When sodium monoxide in Pn3̄m is calculated with MACE-MPA-0 (machine-learned potential), the unit cell volume is 126.7 Å³ and the number of atoms in the cell is 6. We ran MACE-MPA-0 (machine-learned potential) on PtAu in P4/mmm and found that its unit cell volume is 33.50 Å³, its number of atoms in the cell is 2 and its volume per atom is 16.75 Å³. When Eu₆AgIn intermetallic in P6̄m2 is calculated with GGA-PBEsol, the unit cell volume (Z = 1) is 243.9 Å³. When Mg₂Hf₂Zr intermetallic in I4/mmm is calculated with PET-OMat-S (machine-learned potential), the unit cell volume is 225.2 Å³ and the number of formula units Z is 2. We ran GGA-PBEsol on Ti₃Pd₅ intermetallic in P4/mmm and found that its unit cell volume is 120.5 Å³ and its number of atoms in the cell is 8. When Sc₂RuPt intermetallic in P4/mmm is calculated with r²SCAN, the unit cell volume (4 atoms) is 67.46 Å³ and the volume per atom is 16.87 Å³. When the rubidium molybdenum selenide RbMo₃Se₃ in P6₃/m is calculated with GGA-PBEsol, the unit cell volume is 332.5 Å³, the number of atoms in the cell is 14 and the volume per atom is 23.75 Å³. When the copper manganese oxide Cu₂MnO₃ in Ama2 is calculated with r²SCAN, the unit cell volume (Z = 4) is 267.1 Å³. We ran r²SCAN on ordered Cd₀.₇₅Zn₀.₂₅Se in Amm2 and found that its unit cell volume is 436.3 Å³ and its number of atoms in the cell is 16. We ran rev-vdW-DF2 on Sr₃AsSb in Pmmn and found that its unit cell volume is 358.6 Å³ and its number of atoms in the cell is 10. When Bi₂PN in P6̄2m is calculated with r²SCAN+rVV10, the unit cell volume (Z = 3) is 305.5 Å³. When K3EuGe3O8(OH)2 in Pnma is calculated with r²SCAN, the unit cell volume is 1144 Å³ and the number of atoms in the cell is 76. We ran PET-OMAD-S (machine-learned potential) on the lead zinc telluride PbZn₃Te₄ in R3m and found that its unit cell volume (hexagonal axes) is 758.4 Å³ and its number of formula units Z is 3. We ran mBEEF on the zinc platinum antimonide ZnPtSb in F4̄3m and found that its unit cell volume is 232.3 Å³ and its number of atoms in the cell is 12. When Hf₂PtCu intermetallic in P2₁/m is calculated with r²SCAN, the unit cell volume (Z = 2) is 142.7 Å³ and the volume per atom is 17.84 Å³. When the strontium vanadium tungsten oxide Sr₂VWO₆ in Fm3̄m is calculated with MACE-MPA-0 (machine-learned potential) (remark: not the ground state), the unit cell volume is 526.4 Å³ and the number of atoms in the cell is 40.